Simulation summary

r2SCAN predicts that YCuSi3 (P2/m) has a principal component of the electric field gradient at the yttrium site of 0.89 ×10²¹ V/m², an EFG asymmetry (Y) of 0.26, a principal component of the electric field gradient at the copper site of 1.10 ×10²¹ V/m², an EFG asymmetry (Cu) of 0.48, a Cu NQCC (absolute value) of 5.86 MHz and a Cu NQR frequency ν_NQR (highest line) of 3.04 MHz.
r2SCAN gives Al3Au2CuHf3 (P31m, trigonal) a N(E) within ~0.4 eV of EF of 0.407 states/eV per atom.
r2SCAN predicts that Al2Ca4N (I41/amd, tetragonal) has a C11 of 102 GPa, a C12 of 27.0 GPa, a C13 of 28.7 GPa, a C33 of 76.0 GPa, a C44 of 41.9 GPa and a C66 of 45.0 GPa.
HSE06 gives BaPtSn2Tl (Imm2, orthorhombic) a cell volume per atom of 27.6 Å³ per atom.
r2SCAN predicts that hexagonal perovskite Ba3LaO9Ru2 has an average Bader volume of Ba of 23.8 Å^3, an average Bader volume of La of 17.6 Å^3, an average Bader volume of Ru of 9.9 Å^3 and an average Bader volume of O of 13.8 Å^3.
r2SCAN predicts that AuC2SiV4 (P-6m2, hexagonal) has a reflectivity (450 nm) of 51 %, a reflectivity (550 nm) of 51 %, a reflectivity (633 nm) of 60 % and a reflectivity (650 nm) of 61 %.
r2SCAN predicts that a neutral Au vacancy in AgAu9In2 (P4/mmm) (site 2e at 0 0.5 0.5, Au-rich) has a defect formation energy of -0.02 eV.
r²SCAN+D3 gives a-Ge–Sb–Te (23 at.% Ge, 17 at.% Sb and 60 at.% Te) (remark: a learned potential made the glass) a formation energy per atom (ΔEf) of 0.017 eV atom⁻¹.
r2SCAN gives Al4BaS7 (Pmn21, orthorhombic) an energy above hull (E_hull) of 0.0 meV/atom, a crystal binding energy relative to isolated atoms of 4.62 eV atom⁻¹ and a mass density of 2.82 g/cm3.
r2SCAN gives MoNb6 (C2/m, monoclinic) an interband part of Im ε(ω) at a photon energy of 3 eV of 19 and an interband part of Im ε(ω) at a photon energy of 5 eV of 21.
GW (G₀W₀@r²SCAN) gives ZnCrVO4 (Imma) an energy separation between the spin-up and spin-down valence band maxima of 1.02 eV, an absolute energy difference between the majority- and minority-spin CBMs of 0.93 eV, a quasiparticle renormalization factor Z at the VBM of 0.63 and a QP weight at the CBM of 0.64.
r2SCAN predicts that CSi3 (P-4m2, tetragonal) has an average partial charge on silicon by Bader partitioning of 0.85 e and an average partial charge on carbon by Bader partitioning of -2.54 e.
PBEsol gives Al3PtTa2 (R-3m, rhombohedral) a N(E) within ~0.2 eV of EF of 0.436 states/eV per atom, a G_Hill of 122.5 GPa, a Young's modulus (Voigt–Reuss–Hill average) of 302.9 GPa, a C11 of 336.1 GPa, a C12 of 97.42 GPa and a C13 of 117.3 GPa.
r2SCAN gives CaGe2O5 (P-1) a principal component of the electric field gradient at the calcium site of 4.91 ×10²¹ V/m², an EFG asymmetry (Ca) of 0.46, a Ca NQCC (absolute value) of 4.85 MHz and a Ca NQR frequency ν_NQR (highest line) of 1.02 MHz.
r²SCAN shifted to the HSE06 gap predicts that GaIn5S6 (P21/m, monoclinic) has a nb(589 nm) of 2.99, a n (λ = 589 nm, E at 27° to c) of 3.03 and a principal refractive index at 589 nm (24° from a) of 3.31.
HSE06 predicts that KMnCl3 (Pnma) has a calculated band gap Eg of 5.54 eV.
r²SCAN+rVV10 gives an Al(100)/TiP2S6(100) junction a minimum atom–atom distance between film and substrate of 2.26 Å and a dipole-induced potential shift at the interface of -0.96 eV.
r²SCAN with HSE06 band edges gives Eu on Zn's site in Zn2GeSiN4 (P21) (site 2a at 0.08 0 0.37) a full width at half maximum of the emission band at room temperature for hole capture at charge 0 of 0.43 eV.
PBEsol predicts that Pt2TaTi5 (P-4m2, tetragonal) has a C33 of 336.6 GPa, a C44 of 68.83 GPa, a Poisson's ratio (Voigt–Reuss–Hill average) of 0.307, a polycrystalline longitudinal sound velocity of 5.240 km s⁻¹, a polycrystalline shear wave velocity of 2.765 km s⁻¹ and an elastic Debye temperature θD of 367.6 K.
r²SCAN+U+rVV10 predicts that Br7IV3 (Cm, monoclinic) has an I magnetic moment of -0.03 μ_B.
HSE06 + spin-orbit coupling gives electrons in Be2SeS (P-4m2) a maximum power factor divided by relaxation time at room temperature of 3.3 ×10¹⁰ W/(m K² s), a maximum power factor divided by relaxation time at 600 K of 13 ×10¹⁰ W/(m K² s) and a maximum power factor divided by relaxation time at 900 K of 28 ×10¹⁰ W/(m K² s).
r²SCAN shifted to the HSE06 gap + spin-orbit coupling predicts that At5CuLi4 (R3m, rhombohedral) has a calculated absorption onset relative to the band gap of 0.02 eV, a lowest photon energy with direct absorption coefficient α_dir ≥ 10 μm⁻¹ of 4.20 eV, a coefficient of direct absorption for 589 nm light of 1.3 per μm and a photovoltaic efficiency limit of a 0.5 μm film from direct optical transitions of 20.1 %.
SevenNet-l3i5 (machine-learned potential) predicts that Rb2SeBr4 (I4/mmm) (+1% biaxial strain in the (110) plane) has an energy relative to the unstrained structure of 0.332 meV/atom and an average of the two in-plane principal stresses (tension taken as positive) of 0.126 GPa.
HSE06 + spin-orbit coupling gives positive charge carriers (holes) in S4SiSnSr (P21/m, monoclinic) a Seebeck coefficient at 900 K and a carrier concentration of 1e+18 cm⁻³ of 723 uV/K, a Seebeck coefficient at 900 K and a carrier concentration of 1e+19 cm⁻³ of 525 uV/K, a Seebeck coefficient at 900 K and a carrier concentration of 1e+20 cm⁻³ of 330 uV/K and a Seebeck coefficient at 900 K and a carrier concentration of 1e+21 cm⁻³ of 153 uV/K.